DFT results

Task: estimate the DFT-PBEsol result for fergusonite LaNbO4 in C2/c, no. 15 (at 8 GPa).
Answer: minimum optical phonon frequency ω_min at the Γ point (imaginary modes negative) 122.0 cm^-1, linear CTE α_avg (300 K) 6.264 ppm/°C, thermodynamic Grüneisen parameter γ_th at room temperature 1.276, heat capacity C_p at room temperature 115.26 J/(mol K) and S at 298.15 K 115.20 J/(mol K)
In the lab, LaNbO4 (monoclinic fergusonite-type, C2/c) at ambient pressure shows a linear thermal expansion coefficient of 17.3 10⁻⁶/K (average below the monoclinic-tetragonal transition).

Q: What does DFT-PBE give for Al in Fm-3m, no. 225 (at 2.5 GPa)?
A: The linear CTE α_avg (300 K) is 17.55 ppm/°C, the thermodynamic Grüneisen parameter γ_th at room temperature is 1.995, the heat capacity C_p at room temperature is 23.57 J/(mol K) and the S at 298.15 K is 26.09 J/(mol K).
Experimentally, Al (Fm-3m) at ambient pressure has a linear thermal expansion coefficient of 23.6 10⁻⁶/K (wire), a Grüneisen parameter of 2.09 (standard conditions), a heat capacity of 24.3 J/(mol K) (300 K) and a standard entropy of 6.769 cal/(mol K) (298.1 K, low-temperature calorimetry).

Q: What does PET-OMAD, quasi-harmonic to first order, at constant pressure (on a structure that the potential relaxed and DFT didn't) give for B2O3-II?
A: The heat capacity at constant pressure at 300 K by a learned potential is 60.5 J/(mol K).
As measured, B2O3 (phase not stated) has a heat capacity of 62.9 J/(mol K) (298.15 K).

Q: What does PET-OMAD-S (machine-learned potential) give for Li3Al2 in R-3m, no. 166?
A: The S at 298.15 K is 114.05 J/(mol K).

Task: estimate the DFT-PBEsol result for FeAs2 in Pnnm.
Answer: minimum optical phonon frequency ω_min at the Γ point (imaginary modes negative) 128.4 cm^-1, linear CTE α_avg (300 K) 7.623 ppm/°C, thermodynamic Grüneisen parameter γ_th at room temperature 1.428, heat capacity C_p at room temperature 67.92 J/(mol K) and S at 298.15 K 76.05 J/(mol K)
As measured, it has a heat capacity of 70.83 J/(mol K) (loellingite, 298 K) and a standard entropy of 80.06 J/(mol K) (loellingite, 298 K).

Task: estimate the a learned potential, harmonic, on a structure that the potential relaxed and DFT didn't result for Ba2LaI2Br5 in P21/m, no. 11.
Answer: S_vib (298 K, MLIP) 481 J/(mol K)

Task: estimate the DFT-PBEsol result for Bi2O2S in P-3m1.
Answer: S at 298.15 K 163.60 J/(mol K)

Task: estimate the PET-OMAD-S (machine-learned potential) result for MgCdSe2 in P3m1.
Answer: minimum optical phonon frequency ω_min at the Γ point (imaginary modes negative) 36.06 cm^-1, linear CTE α_avg (300 K) 3.432 ppm/°C, basal-plane linear expansion coefficient α_⊥ at room temperature 5.151 ppm/°C, linear expansion coefficient α_∥c at room temperature -0.006 ppm/°C, thermodynamic Grüneisen parameter γ_th at room temperature 0.340 and heat capacity C_p at room temperature 94.52 J/(mol K)

Q: What does a learned potential, harmonic, on a structure that the potential relaxed and DFT didn't give for PtPb2 in Pa-3, no. 205?
A: The upper-to-lower edge frequency ratio of the lowest phonon band gap (machine-learning potential, 1 if no gap) is 1, the E_ZP (ML potential) is 15.5 meV/atom and the S_vib (298 K, MLIP) is 154.8 J/(mol K).

Q: What does PBEsol, harmonic, at constant volume give for KGa2 in Imma, no. 74?
A: The harmonic C_v(298 K) from PBEsol is 72.9 J/(mol K).

Task: estimate the a learned potential, harmonic, at constant volume, on a structure that the potential relaxed and DFT didn't result for LiCoF4 in Cmmm, no. 65.
Answer: harmonic heat capacity at 298 K by a learned potential 122.4 J/(mol K)

Q: What does PBEsol, harmonic, at constant volume give for Ti3Mo3Sn2B in P-62m (element: Sn)?
A: The harmonic C_v(298 K) from PBEsol is 198.9 J/(mol K).